Calculated properties

- trigonal SrGeTeO6(11-22) with a hexagonal BN(0001) overlayer, fit 2: r²SCAN+rVV10 work of separation 0.269 J/m², shortest distance across 2.47 Å, interface dipole -0.243 eV
- Zr12CuIn3 (P4/mmm): DFT (r2SCAN) shear modulus 45.5 GPa, Young's modulus 118 GPa, Poisson ratio 0.30, density 7.19 g/cm³, hydrostatic bulk modulus 99.6 GPa, universal anisotropy index 0.49
- C19H14O2 (P-1): r²SCAN with spin–orbit coupling valence spin splitting 0.00 meV, valence spin splitting coefficient α 0.00 eV Å, conduction spin splitting 0.00 meV, conduction spin splitting coefficient α 0.00 eV Å
- Ba2Mg2B2TeO10 (Cmce): DFT (r2SCAN) strongest Raman line 672 cm-1, strongest Raman line percent of area 55, strongest Raman line efficiency 170 ×10⁻⁹ per cm per sr, total Raman efficiency 300 ×10⁻⁹ per cm per sr, mean electronic permittivity 3.24
- La3Sn (Pnma), no spin: DFT (r2SCAN) density 6.25 g/cm³, cohesive energy 4.26 eV/atom, states at Fermi level 1.172 per eV per atom
- LaTa3O9 (Pnma): DFT (r2SCAN) electron effective mass 1.30 electron masses
- Sr3Bi2Se6 (R-3m), +2.4% uniaxial strain along [1-100]: rev-vdW-DF2 volume 30.1 Å³ per atom
- Sr3Ca (P4/mmm): DFT (r2SCAN) bulk modulus 13 GPa
- Rb2NaIrCl6 (P-3m1): r²SCAN+rVV10 bulk over shear modulus 1.98, longitudinal sound speed 2.48 km/s, transverse sound speed 1.36 km/s, mean sound speed 1.52 km/s, Debye temperature 151 K, minimum lattice thermal conductivity 0.32 W/(m K)
- PbGe5 (Imm2): DFT (r2SCAN) formation energy 0.11 eV per atom
- GdAu3O6 (P-1): DFT (r2SCAN) bulk modulus 109 GPa
- vistepite (Mn4SnH2Si4B2O18): r²SCAN+U Curie Weiss temperature -19 K